DFT results

compound & space group & case & method & film RI at 365 nm & Im(ñ) of the film at 365 nm \\
\hline
IrTe3 & P2_1/c, No. 14 & gap: HSE06, wavelength: 365, period: 100, width: 30, height: 150 & r2SCAN+rVV10, with independent particles & 3.51 & 2.80 \\
AgNbS2 & P6_3mc, No. 186 & gap: own, wavelength: 365, period: 100, width: 30, height: 150 & r2SCAN+rVV10, with independent particles & 3.22 & 1.45 \\
Mo2AlGe3 & C2, No. 5 & gap: HSE06, wavelength: 365, period: 100, width: 30, height: 150 & r2SCAN, with independent particles & 4.05 & 2.48 \\